| Formula | Symmetry | Case | Theory | Remark | Result |
|---|---|---|---|---|---|
| amorphous Sn-Ga-In-O (cation ratio Sn:Ga:In = 66:18:16) | - | - | r2SCAN+rVV10 | a learned potential made the glass | ρ 6.437 g/cm^3; E-modulus 125.486 GPa; average cation coordination 5.616; mean bond distance 2.053 Å; ΔE_form -1.789 eV atom⁻¹ |
| Mg2Co3Ni | R-3m, rhombohedral | - | r²SCAN | - | nearest-neighbour spacing d(Co–Co) 2.37 Å; nearest-neighbour bond length d(Co–Ni) 2.45 Å; nearest-neighbour bond length d(Mg–Ni) 2.79 Å |
| Ca2PtGe3 | P6/mmm, hexagonal | - | r²SCAN | - | Drude plasma frequency 3.3 eV; ⟨v_F²⟩^(1/2) 0.64 ×10⁶ m/s; sum of the spin-up and spin-down DOS at the Fermi energy 0.23 per eV per atom; electron–phonon coupling constant λ 0.29; transport e-ph coupling strength (λtr) 0.32; median phonon energy weighted by α_tr²F(ω)/ω 11 meV |
| MgGeN2 | I-42d, tetragonal | - | SevenNet-0 (machine-learned potential) | - | lowest q = 0 optical phonon frequency ν_opt (minus sign if imaginary) 233.3 cm-1 |
| Sc6Ni2Ge | Immm, orthorhombic | - | r²SCAN | - | formation enthalpy -0.46 eV atom⁻¹ |
| SrPdBr4 | I-4m2, tetragonal | - | r2SCAN+rVV10 | - | cell volume per atom 32.4 Å³ per atom |
| Sb2OSe2 | C2/m, monoclinic | absolute temperature 300 K | r2SCAN+rVV10 | - | grain-interior phonon thermal conductivity parallel to a at 100 nm grain size 0.61 W m⁻¹ K⁻¹; grain-interior phonon thermal conductivity parallel to b at 100 nm grain size 3.9 W m⁻¹ K⁻¹; c-axis lattice thermal conductivity of a single 100 nm grain 0.72 W m⁻¹ K⁻¹ |
| Fe4Co5 | I4/mmm, tetragonal | - | r²SCAN | - | elastic shear modulus 111 GPa; E-modulus 281 GPa |